DFT results

Within PBE+D3(BJ), monoclinic Cd₄S₂SeTe [No. 6] is found to have a volume of the unit cell of 226.6 Å³, a number of formula units Z of 1 and a volume per atom of 28.33 Å³.
Within PET-OMAD-S (machine-learned potential), tetragonal zirconium dioxide [No. 137] is found to have a unit cell volume of 66.50 Å³, a number of atoms in the cell of 6 and a volume per atom of 11.08 Å³.
Within MS0, CuAsS [P-3m1] is found to have a conventional cell volume (Z = 2) of 115.0 Å³.
monoclinic Ge₂SSe₃ [No. 8] was studied in rVV10, where its conventional cell volume equals 342.7 Å³ and its number of formula units Z equals 2.
Within GGA-PBEsol, rhombohedral Cd₄Al₃GaBi₄Te₄ [No. 160] is found to have a unit cell volume (hexagonal axes) of 1573 Å³ and a number of atoms in the cell of 48.
Within r²SCAN, V6CrAl [Amm2] is found to have a volume of the conventional unit cell (Z = 2) of 211.4 Å³.
trigonal Pd₂AuSn₂ [No. 156] was studied in PET-MAD-S 1.6 (machine-learned potential), where its unit cell volume (Z = 1) equals 98.19 Å³.
Within PET-OMat-S (machine-learned potential), tetragonal YRh₂Si₂ [No. 139] is found to have a conventional cell volume (Z = 2) of 164.7 Å³ and a volume per atom of 16.47 Å³.
tetragonal RbNaSr₂Ir₆Si₆ [No. 99] was studied in r2SCAN+rVV10, where its cell volume V (16 atoms) equals 314.2 Å³.
Within GGA-PBEsol, tetragonal VPd₆In [No. 123] is found to have a unit cell volume of 118.4 Å³, a number of formula units Z of 1 and a volume per atom of 14.80 Å³.
Ni2Te [Cmcm] was studied in rVV10, where its unit cell volume equals 218.1 Å³ and its number of formula units Z equals 4.
orthorhombic W₂PtPd₃ [No. 25] was studied in optB88-vdW, where its unit-cell volume (6 atoms) equals 91.54 Å³ and its volume per atom equals 15.26 Å³.